DFT results

At the r2SCAN meta-GGA level, Sr2CaO3 (space group No. 164) shows an O 2p electron count per atom (filled states) of 5.4 and a centre of gravity of the occupied O 2p states with respect to the top of the valence band of -0.86 eV.

According to r2SCAN meta-GGA, Sc3Au4In (space group No. 123) has a Sc 3d electron count per atom (filled states) of 1.9, an occupied Sc 3d band centre relative to E_F of -2.55 eV, an Au 5d electron count per atom (filled states) of 9.6, an occupied Au 5d band centre relative to E_F of -5.15 eV, an In 5s electron count per atom (filled states) of 1.4 and an occupied In 5s band centre relative to E_F of -5.91 eV.

According to r2SCAN meta-GGA, BaCuGe (space group Pnma) has a Ge 4p electron count per atom (filled states) of 3.9 and an occupied Ge 4p band centre relative to E_F of -2.01 eV.

According to r2SCAN meta-GGA, ordered Zr0.5Ti1.5Sb (space group No. 26) has a Zr 4d electron count per atom (filled states) of 3.4, an occupied Zr 4d band centre relative to E_F of -2.13 eV, a Ti 3d electron count per atom (filled states) of 3.0, an occupied Ti 3d band centre relative to E_F of -1.52 eV, a Sb 5s electron count per atom (filled states) of 1.5 and an occupied Sb 5s band centre relative to E_F of -10.53 eV.

According to r2SCAN+rVV10, C10H6Ag2N10O6 (space group No. 15) has an Ag 4d electron count per atom (filled states) of 9.8, a centre of gravity of the occupied Ag 4d states with respect to the top of the valence band of -2.11 eV, a C 2p electron count per atom (filled states) of 2.3, a centre of gravity of the occupied C 2p states with respect to the top of the valence band of -6.40 eV, an O 2p electron count per atom (filled states) of 4.5 and a centre of gravity of the occupied O 2p states with respect to the top of the valence band of -3.97 eV.

According to r2SCAN meta-GGA, Au2Zn2Sb (space group No. 139) has a Sb 5p electron count per atom (filled states) of 3.6 and an occupied Sb 5p band centre relative to E_F of -3.22 eV.

At the r2SCAN meta-GGA level, La4CoIn3 (space group P4/mmm) shows an In 5s electron count per atom (filled states) of 1.2, an occupied In 5s band centre relative to E_F of -5.30 eV, an In 5p electron count per atom (filled states) of 2.0 and an occupied In 5p band centre relative to E_F of -1.43 eV.

According to r2SCAN meta-GGA, MgRh6Al5 (space group No. 71) has a Rh 4d electron count per atom (filled states) of 8.5, an occupied Rh 4d band centre relative to E_F of -3.14 eV, an Al 3p electron count per atom (filled states) of 2.1 and an occupied Al 3p band centre relative to E_F of -4.36 eV.

According to r2SCAN+rVV10, C5H3ClCuNS (space group No. 14) has a H 1s electron count per atom (filled states) of 0.6, a centre of gravity of the occupied H 1s states with respect to the top of the valence band of -7.43 eV, a S 3p electron count per atom (filled states) of 4.4, a centre of gravity of the occupied S 3p states with respect to the top of the valence band of -3.90 eV, a Cl 3p electron count per atom (filled states) of 5.0 and a centre of gravity of the occupied Cl 3p states with respect to the top of the valence band of -5.23 eV.

According to r2SCAN meta-GGA, Ti4Mn2Zn3C3 (space group No. 15) has a Ti 3d electron count per atom (filled states) of 2.9, an occupied Ti 3d band centre relative to E_F of -2.35 eV, a Mn 3d electron count per atom (filled states) of 5.7, an occupied Mn 3d band centre relative to E_F of -2.63 eV, a Zn 3d electron count per atom (filled states) of 10 and an occupied Zn 3d band centre relative to E_F of -7.08 eV.

According to r2SCAN+rVV10, Ta3Te4Se2 (space group No. 156) has a Ta 5d electron count per atom (filled states) of 4.0, an occupied Ta 5d band centre relative to E_F of -2.57 eV, a Te 5s electron count per atom (filled states) of 1.8, an occupied Te 5s band centre relative to E_F of -11.13 eV, a Te 5p electron count per atom (filled states) of 4.2 and an occupied Te 5p band centre relative to E_F of -2.83 eV.

At the r2SCAN meta-GGA level, PdCuZnGa (space group No. 216) shows a Pd 4d electron count per atom (filled states) of 9.4, an occupied Pd 4d band centre relative to E_F of -3.76 eV, a Cu 3d electron count per atom (filled states) of 9.8, an occupied Cu 3d band centre relative to E_F of -3.47 eV, a Zn 3d electron count per atom (filled states) of 10 and an occupied Zn 3d band centre relative to E_F of -7.83 eV.

At the r2SCAN meta-GGA level, Mn3Pd12Ga (space group P4/mmm) shows a Ga 4p electron count per atom (filled states) of 2.0 and an occupied Ga 4p band centre relative to E_F of -3.90 eV.

According to r2SCAN meta-GGA, La2IrSn2 (space group No. 12) has a La 5d electron count per atom (filled states) of 2.0, an occupied La 5d band centre relative to E_F of -2.23 eV, a La 4f electron count per atom (filled states) of 0.2, an occupied La 4f band centre relative to E_F of -1.51 eV, an Ir 5d electron count per atom (filled states) of 8.1 and an occupied Ir 5d band centre relative to E_F of -2.43 eV.

According to r2SCAN+rVV10, LaZnGeBr (space group No. 166) has a La 5d electron count per atom (filled states) of 2.0, a centre of gravity of the occupied La 5d states with respect to the top of the valence band of -2.90 eV, a La 4f electron count per atom (filled states) of 0.2, a centre of gravity of the occupied La 4f states with respect to the top of the valence band of -1.79 eV, a Zn 3d electron count per atom (filled states) of 10 and a centre of gravity of the occupied Zn 3d states with respect to the top of the valence band of -6.96 eV.

According to r2SCAN meta-GGA, PrRuSn (space group No. 62) has a Pr 5d electron count per atom (filled states) of 2.3, an occupied Pr 5d band centre relative to E_F of -2.00 eV, a Ru 4d electron count per atom (filled states) of 7.5, an occupied Ru 4d band centre relative to E_F of -1.75 eV, a Sn 5s electron count per atom (filled states) of 1.3 and an occupied Sn 5s band centre relative to E_F of -7.74 eV.

According to r2SCAN meta-GGA, Ti4InSn (space group No. 12) has a Sn 5s electron count per atom (filled states) of 1.4, an occupied Sn 5s band centre relative to E_F of -8.11 eV, a Sn 5p electron count per atom (filled states) of 3.1 and an occupied Sn 5p band centre relative to E_F of -3.19 eV.

According to r2SCAN meta-GGA, BaSc2F8 (space group No. 12) has a Ba 5p electron count per atom (filled states) of 5.9, a centre of gravity of the occupied Ba 5p states with respect to the top of the valence band of -8.42 eV, a Sc 3d electron count per atom (filled states) of 1.0, a centre of gravity of the occupied Sc 3d states with respect to the top of the valence band of -2.60 eV, a F 2p electron count per atom (filled states) of 5.6 and a centre of gravity of the occupied F 2p states with respect to the top of the valence band of -1.79 eV.

According to r2SCAN+rVV10, NaInTe2 (space group No. 140) has an In 5s electron count per atom (filled states) of 1.1, a centre of gravity of the occupied In 5s states with respect to the top of the valence band of -5.68 eV, an In 5p electron count per atom (filled states) of 1.8, a Te 5s electron count per atom (filled states) of 1.8, a centre of gravity of the occupied Te 5s states with respect to the top of the valence band of -10.47 eV and a Te 5p electron count per atom (filled states) of 4.6.

According to r2SCAN+rVV10, RbKPoSe4 (space group Cm) has a Se 4p electron count per atom (filled states) of 4.5 and a centre of gravity of the occupied Se 4p states with respect to the top of the valence band of -2.56 eV.

According to r2SCAN meta-GGA, Ba4Pt3 (space group No. 220) has a Ba 5p electron count per atom (filled states) of 6.0, an occupied Ba 5p band centre relative to E_F of -13.92 eV, a Pt 5d electron count per atom (filled states) of 9.5 and an occupied Pt 5d band centre relative to E_F of -2.65 eV.

At the r2SCAN meta-GGA level, SrLaPd2In4 (space group No. 38) shows a La 5d electron count per atom (filled states) of 2.1, an occupied La 5d band centre relative to E_F of -2.42 eV, a La 4f electron count per atom (filled states) of 0.2, an occupied La 4f band centre relative to E_F of -1.72 eV, a Pd 4d electron count per atom (filled states) of 9.3 and an occupied Pd 4d band centre relative to E_F of -3.28 eV.

At the r2SCAN meta-GGA level, CaS3O10 (space group No. 14) shows a S 3p electron count per atom (filled states) of 1.4, a centre of gravity of the occupied S 3p states with respect to the top of the valence band of -6.53 eV, an O 2p electron count per atom (filled states) of 4.8 and a centre of gravity of the occupied O 2p states with respect to the top of the valence band of -3.06 eV.

At the r2SCAN meta-GGA level, Zr3Ni8Cu (space group R3m) shows a Zr 4d electron count per atom (filled states) of 3.2, an occupied Zr 4d band centre relative to E_F of -2.81 eV, a Ni 3d electron count per atom (filled states) of 8.8, an occupied Ni 3d band centre relative to E_F of -2.21 eV, a Cu 3d electron count per atom (filled states) of 9.7 and an occupied Cu 3d band centre relative to E_F of -3.00 eV.